Calculated properties

Task: estimate the hybrid DFT (HSE06) result for ScZr4In (Cmmm).
Answer: unit-cell volume (Z = 2) 278.7 Å³

Task: estimate the DFT-PBEsol result for CoAgNi<sub>5</sub> (R3m).
Answer: cell volume (hexagonal axes, Z = 3) 238.5 Å³ and volume per atom 11.36 Å³

Q: What does r2SCAN+rVV10 give for AcCuTe<sub>2</sub> (R-3m)?
A: The volume of the conventional unit cell (hexagonal axes, 12 atoms) is 524.9 Å³.

Q: What does r2SCAN+rVV10+SOC give for La<sub>4</sub>NiPt<sub>3</sub>Si<sub>4</sub> (C2)?
A: The volume of the conventional unit cell is 515.8 Å³, the number of formula units Z is 2 and the volume per atom is 21.49 Å³.